- In2AsP (I-42d), As vacancy, in the growth that favours it most: r2SCAN+rVV10 with HSE06 band edges (remark: further charges may be stable) E_f(q = +3, EF = E_VBM) 1.49 eV, E_f(q = +2, EF = E_VBM) 1.64 eV, E_f(q = +1, EF = E_VBM) 1.43 eV, E_f(q = 0, EF = E_VBM) 2.26 eV, E_f(q = -1, EF = E_VBM) 2.94 eV, E_f(q = -2, EF = E_VBM) 4.42 eV
- Al8SbAs7 (F-43m), H_i, growth conditions giving the lowest defect formation energy: r2SCAN with HSE06 band edges E_f(q = +1, EF = E_VBM) 1.22 eV, E_f(q = -1, EF = E_VBM) 2.56 eV
- Ag2B2SeS3 (C2), S_Se, growth conditions giving the lowest defect formation energy: r2SCAN with HSE06 band edges (remark: further charges may be stable; Its formation energy is below zero at every Fermi level, so either the crystal takes up this defect in bulk, or a competing phase that would limit it isn't listed) E_f(q = 0, EF = E_VBM) -0.22 eV, E_f(q = -1, EF = E_VBM) 2.15 eV, E_f(q = -2, EF = E_VBM) 4.52 eV
- YSc5N6 (C2/m), interstitial Sc, in the growth that favours it most: r2SCAN with HSE06 band edges (remark: further charges may be stable) E_f(q = +1, EF = E_VBM) 4.38 eV, E_f(q = 0, EF = E_VBM) 5.34 eV
- LiBaAs (P-6m2), Ba on Li's site, in the growth that favours it most: r2SCAN+rVV10 with HSE06 band edges E_f(q = +1, EF = E_VBM) 0.79 eV, E_f(q = 0, EF = E_VBM) 2.01 eV, E_f(q = -1, EF = E_VBM) 3.45 eV
- BaIn2Se4 (Fddd), Ba on In's site, site 32h at 0.09 0.3 0.25, in the growth that favours it most: r2SCAN+rVV10 with HSE06 band edges (remark: further charges may be stable) E_f(q = 0, EF = E_VBM) 2.10 eV, E_f(q = -1, EF = E_VBM) 3.13 eV
- Ag2GaBS4 (I-4), Be_B, growth conditions giving the lowest defect formation energy: r2SCAN with HSE06 band edges E_f(q = +1, EF = E_VBM) 1.52 eV, E_f(q = 0, EF = E_VBM) 1.09 eV, E_f(q = -1, EF = E_VBM) 1.23 eV
- LaSb5O12 (R-3m), F on O's site, site 18h at 0.12 0.88 0.13, in the growth that favours it most: r2SCAN with HSE06 band edges E_f(q = +1, EF = E_VBM) -1.69 eV, E_f(q = 0, EF = E_VBM) 2.15 eV, E_f(q = -1, EF = E_VBM) 5.41 eV
- Sr2SnS4 (Ama2), Sn_Sr, 4b site (0.25, 0.19, 0.46), under growth conditions most favorable to the defect: r2SCAN+rVV10 with HSE06 band edges (remark: further charges may be stable) E_f(q = +2, EF = E_VBM) -1.34 eV, E_f(q = +1, EF = E_VBM) -0.49 eV, E_f(q = 0, EF = E_VBM) 0.41 eV
- ZrS2 (R-3m), V_Zr, growth conditions giving the lowest defect formation energy: r2SCAN+rVV10 with HSE06 band edges (remark: further charges may be stable) E_f(q = 0, EF = E_VBM) 3.36 eV, E_f(q = -1, EF = E_VBM) 4.84 eV, E_f(q = -2, EF = E_VBM) 5.67 eV, E_f(q = -3, EF = E_VBM) 7.70 eV, E_f(q = -4, EF = E_VBM) 8.53 eV
- MgAl2Se4 (R-3m), Mg vacancy, in the growth that favours it most: r2SCAN+rVV10 with HSE06 band edges (remark: further charges may be stable) E_f(q = +2, EF = E_VBM) 2.14 eV, E_f(q = +1, EF = E_VBM) 1.92 eV, E_f(q = 0, EF = E_VBM) 2.05 eV, E_f(q = -1, EF = E_VBM) 2.51 eV, E_f(q = -2, EF = E_VBM) 3.75 eV
- GaAl3As4 (P-43m), C_As, growth conditions giving the lowest defect formation energy: r2SCAN with HSE06 band edges E_f(q = 0, EF = E_VBM) 2.10 eV, E_f(q = -1, EF = E_VBM) 2.18 eV
- Bi25GaO39 (P1), Pb_Bi, 1a site, fractional coordinates 0.25, 0.07, 0.58, growth limit where the defect forms most readily: r2SCAN with HSE06 band edges (remark: further charges may be stable) E_f(q = +1, EF = E_VBM) 0.77 eV, E_f(q = 0, EF = E_VBM) 1.23 eV, E_f(q = -1, EF = E_VBM) 1.83 eV
- BaPbF6 (R-3), S_F, growth conditions giving the lowest defect formation energy: r2SCAN with HSE06 band edges (remark: further charges may be stable) E_f(q = +1, EF = E_VBM) 4.69 eV, E_f(q = 0, EF = E_VBM) 8.06 eV, E_f(q = -1, EF = E_VBM) 12.17 eV
- Cd3SeS2 (Fdd2), V_Cd, 16b site (0.01, 0.08, 0.5), under growth conditions most favorable to the defect: r2SCAN+rVV10 with HSE06 band edges (remark: further charges may be stable) E_f(q = +4, EF = E_VBM) 1.80 eV, E_f(q = +3, EF = E_VBM) 1.51 eV, E_f(q = +2, EF = E_VBM) 1.35 eV, E_f(q = 0, EF = E_VBM) 2.38 eV, E_f(q = -1, EF = E_VBM) 2.96 eV, E_f(q = -2, EF = E_VBM) 4.05 eV
- B-Ta2O5, Au_i, growth conditions giving the lowest defect formation energy: r2SCAN with HSE06 band edges (remark: further charges may be stable) E_f(q = +4, EF = E_VBM) -4.08 eV, E_f(q = +3, EF = E_VBM) -2.83 eV, E_f(q = +2, EF = E_VBM) -0.83 eV, E_f(q = +1, EF = E_VBM) 0.67 eV